Simulation summary

β-In0.5Al1.5O3–β-Ga1.5Al0.5O3 heterointerface, (001) orientation, at the in-plane lattice constant of β-In0.5Al1.5O3 / a dielectric-dependent hybrid+SOC (remark: this method failed a lab check: barrier for holes) / hole barrier from the first layer into the second -0.325 eV
MgHgCd2S4 [I-42m], N on S's site / HSE06 / transition level above valence band (+3/+2) 0.13 eV / transition level below conduction band (+3/+2) 2.08 eV / transition level above valence band (+2/+1) 0.47 eV / transition level below conduction band (+2/+1) 1.75 eV / transition level above valence band (+1/-1) 0.93 eV / transition level below conduction band (+1/-1) 1.29 eV
F-43m InSb(100) on Fm-3m PbTe(100) / r2SCAN+rVV10 / work of separation 0.680 J/m² / shortest distance across 3.15 Å / interface dipole 0.115 eV
Sc₆SiSn₂ [P6̄2m], 119Sn Mössbauer spectrum / r²SCAN / isomer shift against CaSnO3 or SnO2 (Sn) 1.75 mm/s / quadrupole splitting (Sn) -0.61 mm/s / field gradient Vzz (Sn) 7.38 ×10²¹ V/m² / field gradient's asymmetry (Sn) 0.00